r²SCAN+rVV10 gives In2HfBr6 (R-3) an enthalpy of formation of -1.24 eV per atom.
r²SCAN+rVV10 gives BaLa3Se4 (P6_3/mmc, hexagonal) an enthalpy of formation of -2.28 eV per atom.
r²SCAN gives Ti5Fe4Ag (P4/mmm) an enthalpy of formation of -0.16 eV per atom.
BEEF-vdW gives Hg5Zn2Te7 (R-3m, rhombohedral) (remark: doubtful: it includes the strain energy of another functional's geometry) an enthalpy of formation of 0.04 eV per atom.
LDA gives TiW2MoSi8 (Pmmm, orthorhombic) (remark: doubtful: it includes the strain energy of another functional's geometry) an enthalpy of formation of -0.49 eV per atom.
r²SCAN+SOC predicts that Ta5C2Ge2Sn (R3m, rhombohedral) has an enthalpy of formation of 0.24 eV per atom.
r²SCAN+D3(BJ)-ATM predicts that Na3InCl6 (R-3, rhombohedral) has an enthalpy of formation of -1.86 eV per atom.
r²SCAN predicts that Pd8SnTe2 (C2/m) has an enthalpy of formation of -0.36 eV per atom.
r²SCAN+SOC predicts that CsRb3Tl2Ag2Te4 (Pm) has an enthalpy of formation of -0.75 eV per atom.
HSE06 predicts that CuTi2Te4 (C2/m, monoclinic) has an enthalpy of formation of -0.65 eV per atom.
HSE06 predicts that Si5C2N4 (Cmc2_1, orthorhombic) has an enthalpy of formation of -0.76 eV per atom.
r²SCAN predicts that Na2ZnPH (P2_1/m, monoclinic) has an enthalpy of formation of -0.43 eV per atom.